{"compound": "amorphous Tm0.7Al0.3O0.91N0.39/SiGe3 interface", "method": "r2SCAN", "remark": "a learned potential made the glass; this method failed its lab check", "insulator density [g/cm³]": 7.761, "insulator's optical permittivity": 4.187}
{"compound": "Pb0.633Hg0.367Te", "space_group": "Fm-3m", "system": "random alloy", "method": "r2SCAN+rVV10", "mean nearest neighbour distances (Pb–Te) [Å]": 3.25, "mean nearest neighbour distances (Hg–Te) [Å]": 3.17}
{"compound": "Cu2ZrCl6", "space_group": "R-3", "method": "PET-OMat-S+D3(BJ) (machine-learned potential)", "shear modulus (Hill average) [GPa]": 9.68, "Young's modulus (Hill average) [GPa]": 25.27, "elastic constant C11 [GPa]": 42.89, "elastic constant C12 [GPa]": 21.56, "elastic constant C13 [GPa]": 9.06, "elastic constant C33 [GPa]": 34.60}
{"compound": "NbCu2AgSe4", "space_group": "P-42m", "system": "F_Se", "method": "r2SCAN+rVV10 with HSE06 band edges", "zero phonon line (hole capture at charge 0) [eV]": 1.28, "relaxation energy (hole capture at charge 0) [eV]": 0.24, "mean phonon energy (hole capture at charge 0) [meV]": 23, "lower bound on the Huang Rhys factor (hole capture at charge 0)": 10.4, "classical barrier to nonradiative capture (hole capture at charge 0) [eV]": 1.10, "emission peak if radiative (hole capture at charge 0) [eV]": 1.04}
{"compound": "GaNbZr", "space_group": "P4/nmm", "system": "(100) facet, t_film = 9.6 Å", "method": "r2SCAN", "surface energy [J/m²]": 2.22}
{"compound": "GaFeNiZnO5", "space_group": "P-1", "method": "r2SCAN+U", "largest atomic moment [μB]": 3.96, "magnetisation [T]": 0.00, "lead of parallel spins over the best other order [meV per magnetic atom]": -18}
{"compound": "ordered RbBr0.625Cl0.375", "space_group": "R-3m", "method": "r2SCAN+rVV10", "mean Bader charge (Rb) [e]": 0.84, "mean Bader charge (Br) [e]": -0.83, "mean Bader charge (Cl) [e]": -0.86}
{"compound": "Sr2BaNa3Sb3", "space_group": "Amm2", "method": "HSE06", "computed least direct gap [eV]": 1.57, "computed band gap with spin-orbit coupling [eV]": 1.42, "computed least direct gap with spin-orbit coupling [eV]": 1.42}
{"compound": "MgMn5O8", "space_group": "I-4m2", "method": "HSE06", "computed least direct gap [eV]": 2.96, "density [g/cm³]": 4.58, "energy above competing phases [meV/atom]": 2}
{"compound": "Fm-3m LiBr(110)/P63mc AlN(11-20)", "method": "r2SCAN+rVV10", "work of separation [J/m²]": 0.860, "shortest distance across [Å]": 1.91, "interface dipole [eV]": -0.360}
{"compound": "Ti2Zr2O", "space_group": "P4/mmm", "method": "LDA", "density of states within about 0.2 eV of the Fermi level [states/eV per atom]": 1.132}
{"compound": "TiPt3TeSe7", "space_group": "Cm", "system": "nanosheet, 2L", "method": "rVV10", "cleavage energy [J/m²]": 0.48}